crystal  method  remark  result
PdS2 on InSe  r2SCAN+rVV10 with HSE06 band edges  -  conduction band lineup (PdS<sub>2</sub> measured from InSe) 0.093 eV
MoSi2N4 on HgI2  r2SCAN+rVV10 with HSE06 band edges  -  conduction band lineup (MoSi<sub>2</sub>N<sub>4</sub> measured from HgI<sub>2</sub>) 0.348 eV
MgCl2 on PdSe2  r2SCAN+rVV10 with HSE06 band edges  -  conduction band lineup (MgCl<sub>2</sub> measured from PdSe<sub>2</sub>) 1.94 eV
WTe2 on PdSe2  r2SCAN+rVV10 with HSE06 band edges  -  conduction band lineup (WTe<sub>2</sub> measured from PdSe<sub>2</sub>) 0.030 eV
WSeTe on PtTeS  r2SCAN+rVV10 with HSE06 band edges  unreliable, as it has next to no gap  conduction band lineup (WSeTe measured from PtTeS) 1.57 eV
vertical Mo<sub>0.75</sub>W<sub>0.25</sub>S<sub>2</sub>/PtTe<sub>2</sub> heterostructure of monolayers  r2SCAN+rVV10 with HSE06 band edges  -  conduction band lineup (Mo<sub>0.75</sub>W<sub>0.25</sub>S<sub>2</sub> measured from PtTe<sub>2</sub>) -0.0837 eV